Calculated properties

| formula | symmetry | theory | remark | result |
|---|---|---|---|---|
| Ta(110) (Im-3m)/CdTe(110) (F-43m) stack | - | r2SCAN+rVV10 | this method failed a lab check: work of separation | work of separation 1.97 J/m² |
| AgAu2Zn4 | P21/m | r2SCAN meta-GGA | - | electrons per atom (filled shells, Ag 4d) 9.9; band centre from the Fermi level (filled shells, Ag 4d) -5.11 eV; electrons per atom (filled shells, Au 5d) 9.8; band centre from the Fermi level (filled shells, Au 5d) -5.00 eV; electrons per atom (filled shells, Zn 3d) 10; band centre from the Fermi level (filled shells, Zn 3d) -7.83 eV |
| Rb2MnBr4 | I4/mmm | HSE06+BSE | not the ground state | binding energy of the lowest direct exciton 1.399 eV; energy of the lowest bright exciton 3.935 eV; refractive index at 589 nm with excitons 1.808 |
| NdGaO3(001) (Pnma)/MgS(100) (Fm-3m) heterojunction | - | r2SCAN+rVV10 with HSE06 band edges | 4f levels left out | valence offset (film less substrate) -2.04 eV; conduction offset (film less substrate) -0.20 eV |